Formula; Space group; measured; Method; Calculated electronic band gap [eV]
cubic PbSb2F12; Pa-3, No. 205; -; HSE06 hybrid DFT; 6.78
alpha′-Ga2S3; Cc, No. 9; band gap 2.8 eV; HSE06 hybrid DFT; 2.98